{"formula": "Li4Ca(BO3)2", "sg": "Pnnm", "case": "O vacancy, site 4g at 0.07 0.65 0", "xc": "hybrid DFT (HSE06)", "remark": "further charges may be stable", "(2+/+) thermodynamic transition level above the valence band edge [eV]": 3.14, "(2+/+) thermodynamic transition level below the conduction band edge [eV]": 3.54, "(+/0) thermodynamic transition level above the valence band edge [eV]": 3.34, "(+/0) thermodynamic transition level below the conduction band edge [eV]": 3.34}
{"formula": "amorphous O0.6667Hf0.3333", "case": "Zn interstitial (Zn_i), site-to-site average", "xc": "hybrid DFT (HSE06)", "remark": "this method failed its lab check; a learned potential made the glass", "(2+/+) thermodynamic transition level above the valence band edge [eV]": 4.40, "(2+/+) thermodynamic transition level below the conduction band edge [eV]": 1.21, "(+/0) thermodynamic transition level above the valence band edge [eV]": 3.34, "(+/0) thermodynamic transition level below the conduction band edge [eV]": 2.28, "(2+/0) thermodynamic transition level above the valence band edge [eV]": 3.87, "(2+/0) thermodynamic transition level below the conduction band edge [eV]": 1.75}
{"formula": "RbZn(HSeO3)2Cl", "sg": "No. 13", "case": "F incorporated on the O sublattice (FO), 4g site at (0.03, 0.22, 0.93)", "xc": "hybrid DFT (HSE06)", "(+/0) thermodynamic transition level above the valence band edge [eV]": 2.68, "(+/0) thermodynamic transition level below the conduction band edge [eV]": 3.22, "(0/−) thermodynamic transition level above the valence band edge [eV]": 3.41, "(0/−) thermodynamic transition level below the conduction band edge [eV]": 2.50}
{"formula": "Mg3MoN4", "sg": "No. 31", "case": "antisite Mg on the Mo sublattice (MgMo)", "xc": "DD-RSH-CAM", "(3−/4−) thermodynamic transition level above the valence band edge [eV]": 4.55, "(3−/4−) thermodynamic transition level below the conduction band edge [eV]": 0.56}